PET-OMat-S (machine-learned potential) run on Hg₂Mg₄SeTe₅ in P3m1, #156 finished: cell volume V (12 atoms) = 410.5 Å³
r²SCAN run on Th5Pt2In4 in Pbam finished: cell volume V (Z = 2) = 588.1 Å³, volume per atom = 26.73 Å³
OFR2 run on KRbAgRhF₆ in F4̄3m, #216 finished: cell volume V (40 atoms) = 630.3 Å³
PBEsol run on YScSn2 in Pm finished: cell volume V = 99.67 Å³, number of formula units Z = 1
HSE06 run on SnZn₄S₃Se₂ in Imm2, #44 finished: cell volume V = 470.4 Å³, number of atoms in the cell = 20, volume per atom = 23.52 Å³
PBEsol run on intermetallic CdZrZnSn in Pmmm, #47 finished: cell volume V (4 atoms) = 77.18 Å³
PBEsol run on strontium titanium tin oxide Sr₂TiSnO₆ in Pmm2, #25 finished: cell volume V (10 atoms) = 126.5 Å³
r²SCAN run on Hf3WN6 in Pcca finished: cell volume V = 985.6 Å³, number of formula units Z = 8, volume per atom = 12.32 Å³
r2SCAN+rVV10 run on Hg3Cd8WSe12 in P1 finished: cell volume V = 682.1 Å³, number of formula units Z = 1
r²SCAN run on BaMn₃Co₈Si₃P₂ in P4/mmm, #123 finished: cell volume V = 222.9 Å³, number of formula units Z = 1
PET-OMat-S (machine-learned potential) run on ε1-copper germanide finished: cell volume V (Z = 2) = 101.9 Å³
r2SCAN+rVV10+SOC run on Hf₂S₂SeTe in P3m1, #156 finished: cell volume V = 149.8 Å³, number of formula units Z = 1
r2SCAN+rVV10 run on Sr₃GeS₄ in Cm, #8 finished: cell volume V (16 atoms) = 421.3 Å³, volume per atom = 26.33 Å³
PET-OMat-S (machine-learned potential) run on TaPt6Sn in P4/mmm finished: cell volume V = 131.1 Å³, number of formula units Z = 1, volume per atom = 16.39 Å³
r²SCAN run on Y4HgS2 in Cmcm finished: cell volume V (28 atoms) = 693.3 Å³
r2SCAN+rVV10 run on NbO2Cl in Ama2 finished: cell volume V (16 atoms) = 291.0 Å³